Crystal & Symmetry & Theory & Energy above hull [meV/atom] & Cohesive energy [eV/atom] & States at Fermi level [per eV per atom] & Unenhanced Sommerfeld coefficient [mJ/(mol K²)] & Density [g/cm³] & Formation energy with spin-orbit coupling [eV/atom] \\
\hline
MgAu$_2$Sn & Pm & r2SCAN meta-GGA & 73 & 3.28 & 0.34 & 3.20 & 11.04 & -0.328 \\